[r2SCAN + spin-orbit coupling] ordered Mg0.25Cd0.75Te (Amm2): undoped Seebeck coefficient (900 K) = -493 μV/K